Simulation summary

Task: estimate the r2SCAN+rVV10 with HSE06 band edges result for a hydrogen interstitial defect in BiSb3Te6 (Cm) (growth conditions most conducive to defect formation).
Answer: ΔHf (EF = E_VBM + Eg/2) 1.73 eV

Task: estimate the r2SCAN+rVV10 with HSE06 band edges result for a hydrogen interstitial defect in AuK2P (Cmcm) (growth conditions most conducive to defect formation) (remark: further charges may be stable).
Answer: ΔHf (EF = E_VBM + Eg/2) 0.98 eV

Task: estimate the r2SCAN with HSE06 band edges result for a fluorine substitutional on sulfur in Hf2N2S (P-3m1) (growth conditions most conducive to defect formation).
Answer: ΔHf (EF = E_VBM + Eg/2) 0.43 eV

Q: What does r2SCAN with HSE06 band edges give for interstitial H in SrHg2O2Cl2 (P21/c) (in equilibrium with the phases into which the crystal would decompose) (remark: further charges may be stable)?
A: The ΔHf (EF = E_VBM + Eg/2) is 0.51 eV.

Task: estimate the r2SCAN with HSE06 band edges result for a carbon substitutional on arsenic in Zn2Si2SbAs3 (C2) (2b site (0, 0.76, 0.5), under growth conditions most favorable to the defect).
Answer: ΔHf (EF = E_VBM + Eg/2) 1.68 eV

Task: estimate the r2SCAN with HSE06 band edges result for a strontium substitutional on silver in AlHg2AgS4 (I-42m) (growth conditions most conducive to defect formation).
Answer: ΔHf (EF = E_VBM + Eg/2) 0.57 eV

Task: estimate the r2SCAN with HSE06 band edges result for an indium vacancy defect in In2HgCu2S5 (Cm) (Wyckoff 2a (0.79, 0, 0.81), at the chemical potential limit that most favors the defect) (remark: further charges may be stable).
Answer: ΔHf (EF = E_VBM + Eg/2) 1.83 eV

Task: estimate the r2SCAN with HSE06 band edges result for a silicon substitutional on boron in ScInB2O6 (R-3) (growth conditions most conducive to defect formation).
Answer: ΔHf (EF = E_VBM + Eg/2) 1.78 eV

Task: estimate the r2SCAN+rVV10 with HSE06 band edges result for a barium substitutional on rubidium in RbSbS2 (P-1) (2i site at (0.17, 0.44, 0.35), under the growth conditions most favorable for the defect).
Answer: ΔHf (EF = E_VBM + Eg/2) 0.19 eV

Q: What does r2SCAN with HSE06 band edges give for the rubidium self-interstitial in RbZn2HP2O8 (P-1) (growth conditions most conducive to defect formation) (remark: further charges may be stable)?
A: The ΔHf (EF = E_VBM + Eg/2) is 1.33 eV.

Task: estimate the r2SCAN+rVV10 with HSE06 band edges result for a fluorine substitutional on tellurium in sulvanite NbCu3Te4 (growth conditions most conducive to defect formation) (remark: further charges may be stable).
Answer: ΔHf (EF = E_VBM + Eg/2) 2.25 eV

Q: What does r2SCAN with HSE06 band edges give for an aluminum substitutional on zirconium in Ag2ZrSe2O6F2 (Cmce) (Δμ from equilibrium with the host's decomposition products) (remark: further charges may be stable)?
A: The ΔHf (EF = E_VBM + Eg/2) is 1.75 eV.

Q: What does r2SCAN+rVV10 with HSE06 band edges give for a neodymium substitutional on copper in MgCu2GeTe4 (I-42m) (growth conditions most conducive to defect formation) (remark: further charges may be stable)?
A: The ΔHf (EF = E_VBM + Eg/2) is 2.74 eV.

Task: estimate the r2SCAN+rVV10 with HSE06 band edges result for a nitrogen substitutional on selenium in In2AgPSe2 (I-4m2) (growth conditions most conducive to defect formation) (remark: further charges may be stable).
Answer: ΔHf (EF = E_VBM + Eg/2) 3.25 eV

Q: What does r2SCAN+rVV10 with HSE06 band edges give for a fluorine substitutional on selenium in MoSeS (P-6m2) (growth conditions most conducive to defect formation) (remark: further charges may be stable)?
A: The ΔHf (EF = E_VBM + Eg/2) is 0.90 eV.

Task: estimate the r2SCAN with HSE06 band edges result for a hydrogen interstitial defect in GaInCu2O4 (P-3m1) (growth conditions most conducive to defect formation).
Answer: ΔHf (EF = E_VBM + Eg/2) 1.49 eV

Q: What does r2SCAN with HSE06 band edges give for a silicon substitutional on aluminum in ordered Ga0.5Al0.5P (R3m) (growth conditions most conducive to defect formation)?
A: The ΔHf (EF = E_VBM + Eg/2) is 0.04 eV.

Q: What does r2SCAN+rVV10 with HSE06 band edges give for a hydrogen interstitial defect in NbAgRb2S4 (Fddd) (growth conditions most conducive to defect formation)?
A: The ΔHf (EF = E_VBM + Eg/2) is 1.81 eV.

Q: What does r2SCAN with HSE06 band edges give for a sulfur vacancy defect in GaAg2YS4 (P1) (Wyckoff 1a (0.35, 0.31, 0.65), at the chemical potential limit that most favors the defect) (remark: further charges may be stable)?
A: The ΔHf (EF = E_VBM + Eg/2) is 1.88 eV.

Task: estimate the r2SCAN with HSE06 band edges result for copper on the zinc site in Zn2Cu2Ca3As4 (P-3m1) (growth conditions most conducive to defect formation) (remark: Its formation energy is below zero at every Fermi level, so either the crystal takes up this defect in bulk, or a competing phase that would limit it isn't listed).
Answer: ΔHf (EF = E_VBM + Eg/2) -0.59 eV

Q: What does r2SCAN+rVV10 with HSE06 band edges give for interstitial Mo in 2H-WSe2 (P63/mmc) (in the growth that favours it most) (remark: further charges may be stable)?
A: The ΔHf (EF = E_VBM + Eg/2) is 5.51 eV.

Task: estimate the r2SCAN with HSE06 band edges result for La on Sr's site in SrSc2O4 (Pnma) (in the growth that favours it most) (remark: further charges may be stable).
Answer: ΔHf (EF = E_VBM + Eg/2) -1.49 eV

Task: estimate the r2SCAN+rVV10 with HSE06 band edges result for a hydrogen interstitial defect in AlCuBr4 (P-42c) (growth conditions most conducive to defect formation).
Answer: ΔHf (EF = E_VBM + Eg/2) 1.90 eV

Q: What does r2SCAN with HSE06 band edges give for a carbon substitutional on phosphorus in ordered In0.75Ga0.25P (P-43m) (growth conditions most conducive to defect formation)?
A: The ΔHf (EF = E_VBM + Eg/2) is 2.23 eV.